Crystal	Symmetry	System	Method	Computed energy band gap [eV]
Ti₂SSe₃	C2/m	with the lattice vectors of Hf₂SSe₃	HSE06+D3(BJ)	0.7
NaTl₂InI₄ (sodium thallium indium iodide)	P2/m	-	HSE06 hybrid DFT	1.9
Lu2GeO5	C2/c	-	r2SCAN meta-GGA	4.3
InGaAl₃P₅ (indium gallium aluminum phosphide)	R3m	+3.6% isotropic strain within the (0001) plane	DFT-LDA	0.9
YMoN3	Ama2	-	DD-r2SCANH	2.0
K₆Co₂O₅ (potassium cobalt oxide)	P4₂/mnm	-	HSE06 hybrid DFT	2.9
MgSc4Ag5	P4/mmm	(101) surface, 9.8 Å film	HSE06 hybrid DFT	0.0
Mo₂Fe₂MgO₈Cl₂	C2/m	-	HSE06 hybrid DFT	2.8